Computed values

Sc2CuGa9 in P4/mmm by r²SCAN → N(E_F) 0.32 per eV per atom
rutile IrO2(101) on hexagonal CdSe(10-10) by r²SCAN+rVV10 (remark: this method failed a lab check: work of separation) → W_sep 1.01 J m-2
Au2N2C2SO in Pm by rVV10 → lowest optical-branch frequency at the BZ center (negative for an imaginary mode) 46.66 1/cm
Yb2PdWO6 in C2/m by r²SCAN+U → volume per atom 13.0 Å³/atom
ReI3 in P21/m, tellurium replacing iodine (TeI), Wyck. 4f, x/a = 0.15, y/b = 0.59, z/c = 0.98 by HSE06 → transition level ε(+/0) measured from the VBM 0.09 eV, transition level ε(+/0) measured down from the CBM 1.24 eV, transition level ε(0/−) measured from the VBM 1.04 eV, transition level ε(0/−) measured down from the CBM 0.30 eV
stannite Ag2CdGeSe4 in I-42m, N on Se's site, in the growth that favours it most by r²SCAN+rVV10 with HSE06 band edges → formation energy E_f of the defect with charge 0 for a Fermi level at the top of the valence band 3.01 eV, formation energy E_f of the defect with charge -1 for a Fermi level at the top of the valence band 3.47 eV
La2Rh4PtSb3 in P-4m2 by r²SCAN → width of the energy range where the principal components of Re ε differ in sign 0.00 eV, absorptive part ε_2 of the interband dielectric function averaged from 800 to 2500 nm 36
K6CoS4 in P63mc by r²SCAN+rVV10 → energy above hull (E_hull) 0.0 meV/atom, cohesive energy E_c 3.26 eV per atom, D_calc 2.27 g/cm³